211 MAX phase Ta₂AlC was studied in r2SCAN meta-GGA, where its λ at the reflectance dip equals 480 nm and its minimum reflectance of the dip equals 40 %.